Mg2Cu (Fddd) was studied in r2SCAN+rVV10, where its net magnetic moment equals 0.00 μB/formula unit.
tetragonal Ti₅Co₄Al (P4/mmm) was studied in PBEsol, where its net magnetic moment equals 2.48 μB/formula unit.